DFT results

r2SCAN+rVV10, harmonic gives Mg3CdTe4 (space group P-4m2) a maximum phonon frequency (r2SCAN) of 288 cm-1, an entropy of lattice vibrations at 298 K at the r2SCAN level of 321.6 J/(mol K), a r2SCAN most negative phonon frequency (0 if no imaginary modes) of 0 cm-1, an RMS displacement of Te along one axis at 0 K (r2SCAN) of 0.044 Å, an average vibrational frequency of Te (r2SCAN) of 97 cm-1 and a r²SCAN average force constant of tellurium of 97 N/m.